Simulation summary

compound & symmetry & functional & ε_1 at 633 nm & ε″(633 nm) \\
\hline
Mg3Pt2In & No. 227 & r²SCAN & -9.9 & 21 \\
SrPdAu4In & No. 119 & r²SCAN & -8.8 & 17 \\
WMoC2 & No. 44 & r²SCAN & 14 & 20 \\
Mg2Sb & P4/nmm & r²SCAN & 5.0 & 14 \\
Ca2Ni3RhSb4 & No. 115 & r²SCAN & -3.2 & 11 \\
Sr2Pt7 & R-3m & r²SCAN & -10 & 23 \\
La2RhAu3Zn4 & No. 115 & r²SCAN & -5.9 & 13 \\
CaPdZn2 & Cmcm & r²SCAN & -16 & 14 \\
LiPtF6 & No. 148 & r²SCAN & 4.7 & 0.63 \\
ScMnRh2 & Fm-3m & r²SCAN & -4.8 & 23 \\
La2Ag3InGa4 & No. 115 & r²SCAN & -3.6 & 18 \\
Li4Ir2GaSi & No. 115 & r²SCAN & -9.5 & 15 \\